First-principles data

Calculations on Zr2Zn2Ga in Cmmm with r2SCAN yield an average Bader charge of Zr of 1.18 e, an average Bader charge of Zn of -0.73 e and an average Bader charge of Ga of -0.90 e.
With r2SCAN, we obtain for Mn2Co2GaGe in Pmc2_1, orthorhombic an average Bader charge of Mn of 0.57 e, an average Bader charge of Co of -0.36 e, an average Bader charge of Ga of -0.06 e and an average Bader charge of Ge of -0.35 e.
With r2SCAN, we obtain for Rh3PtSn4 in Pm an average Bader charge of Rh of -0.67 e, an average Bader charge of Pt of -0.97 e and an average Bader charge of Sn of 0.75 e.
With r2SCAN, we obtain for Na3Sc2IrO6 in C2/m an average Bader charge of Na of 0.87 e, an average Bader charge of Sc of 2.05 e, an average Bader charge of Ir of 1.25 e and an average Bader charge of O of -1.32 e.